DFT results

tetragonal CoPt(101)/cubic SiC2N4(111) by r2SCAN+rVV10 → smallest cross-interface atomic separation 1.99 angstrom
orthorhombic RuB2(001)/orthorhombic ZnAs(001) by r2SCAN+rVV10 → smallest cross-interface atomic separation 2.07 angstrom, interfacial dipole -0.70 eV
anti-ThCr2Si2-type Gd2BiO2(001)/tetragonal CuInS2(110) by r2SCAN+rVV10 → smallest cross-interface atomic separation 2.70 angstrom, interfacial dipole -0.237 eV
cubic LaZn(110)/cubic CdS(110) by r2SCAN+rVV10 → smallest cross-interface atomic separation 2.55 angstrom, interfacial dipole -1.27 eV
face-centered cubic Al(110)/cubic GaP(110) by r2SCAN+rVV10 → smallest cross-interface atomic separation 2.39 angstrom, interfacial dipole -1.01 eV
P42/mnm TaO2(100) on R-3 ZnSnF6(01-12) by r2SCAN+rVV10 → smallest cross-interface atomic separation 2.01 angstrom, interfacial dipole -0.922 eV
P63/mmc Ti(10-10) on P21/c ZrO2(11-1), fit 3 by r2SCAN+rVV10 → smallest cross-interface atomic separation 1.92 angstrom, interfacial dipole 0.00665 eV
monoclinic ZrTe3(001)/monoclinic MgV2O6(001) by r2SCAN+rVV10 → smallest cross-interface atomic separation 3.19 angstrom, interfacial dipole -0.170 eV
face-centered cubic Al(111)/hexagonal BN(0001) by r2SCAN+rVV10 → smallest cross-interface atomic separation 3.68 angstrom, interfacial dipole 0.465 eV
Pm-3m HfIr3(110) on Fm-3m LaN(100), fit 2 by r2SCAN+rVV10 → smallest cross-interface atomic separation 2.05 angstrom, interfacial dipole 2.26 eV
P63/mcm Sc5Ge3(0001) on R-3m Bi2Se3(0001) by r2SCAN+rVV10 → smallest cross-interface atomic separation 2.59 angstrom, interfacial dipole -2.69 eV
rhombohedral Ti2O3(0001)/rhombohedral KNdTe2(10-14) by r2SCAN+rVV10 → smallest cross-interface atomic separation 2.39 angstrom, interfacial dipole 0.09 eV
CaF2-type NiSi2(111)/orthorhombic InGaN2(010) [wurtzite (10-10)] by r2SCAN+rVV10 → smallest cross-interface atomic separation 1.81 angstrom, interfacial dipole 0.624 eV
P6/mmm LaCu2(10-11) on P4/nmm BiOCl(001) by r2SCAN+rVV10 → smallest cross-interface atomic separation 2.95 angstrom
R-3m Pt3Te4(0001) on R-3m NaLuS2(0001) by r2SCAN+rVV10 → smallest cross-interface atomic separation 3.24 angstrom, interfacial dipole 1.58 eV
Fm-3m VN(100) on R-3m KNdTe2(10-11) by r2SCAN+rVV10 → smallest cross-interface atomic separation 2.80 angstrom, interfacial dipole 0.732 eV